Task: estimate the r2SCAN with HSE06 band edges result for Cd_Bi in BiCdS2Br [C2/m, no. 12].
Answer: number of singly occupied orbitals in the +1 charge state 0.00, number of singly occupied orbitals in the 0 charge state 1 and number of singly occupied orbitals in the -1 charge state 0.00

Q: What does r2SCAN with HSE06 band edges give for O_i in CuNb3O8 [P2_1/c, no. 14] (remark: further charges may be stable)?
A: The number of singly occupied orbitals in the -1 charge state is 1 and the number of singly occupied orbitals in the -2 charge state is 0.00.